{"formula": "Cs₂CuCl₄ (caesium tetrachlorocuprate)", "sg": "#62", "xc": "r²SCAN", "cohesive energy [eV per atom]": 3.14}
{"formula": "heazlewoodite (trinickel disulphide)", "case": "geometry: r2SCAN", "lab value": "cohesive energy = 4.3 eV per atom", "xc": "RPA", "cohesive energy [eV per atom]": 3.99}